1. HfBi2Sb (Cmc21): SCAN (remark: doubtful: it includes the strain energy of another functional's geometry) energy of mixing ΔE_mix (reference states: HfBi3 and HfSb3, both in space group Cmcm) 4.108 meV atom⁻¹